Calculations on YZrSb (space group #139) with r2SCAN+rVV10 yield a volume of 25.1 Å³ per atom. With LAK, we obtain for Mg3Rh3Ge (space group R-3m) a volume of 16.5 Å³ per atom. With DFT-r2SCAN, we obtain for neutral oxygen at an interstitial site (O_i) in W2Pt3Pd (space group #25) (36-atom simulation cell) a density of states within about 0.4 eV of the Fermi level of 0.498 states/eV per atom. With DFT-r2SCAN, we obtain for paraelectric CsH2PO4 a field gradient Vzz (Cs) of 1.10 ×10²¹ V/m², a field gradient's asymmetry (Cs) of 0.98, a quadrupole coupling size (Cs) of 0.091 MHz, a highest NQR line (Cs) of 0.017 MHz, a field gradient Vzz (P) of 2.55 ×10²¹ V/m² and a field gradient's asymmetry (P) of 0.95.